Calculated properties

r2SCAN+U predicts that CoAgPO₄ (space group P1̄) has a total magnetic moment per atom of 0.00 μB/atom. r²SCAN gives Si₆B₁₅N₁₄ (space group P3̄) a total magnetic moment per atom of 0.00 μB/atom. r²SCAN gives Sn₂FeGe (space group P3̄m1) a total magnetic moment per atom of 0.00 μB/atom. r2SCAN+rVV10 predicts that GaCeBa₂S₅ (space group Cmc2₁) has a total magnetic moment per atom of 0.00 μB/atom. r2SCAN+rVV10 gives CoTiO3 (space group R-3) a total magnetic moment per atom of 0.00 μB/atom. r²SCAN gives Pt₂Gd₃Si₄ (space group C2/m) a total magnetic moment per atom of 0.00 μB/atom. r²SCAN predicts that TaSrF₆ (space group R3̄m) has a total magnetic moment per atom of 0.00 μB/atom. HSEsol predicts that stannite-type ZnCu₂SiTe₄ has a total magnetic moment per atom of 0.00 μB/atom.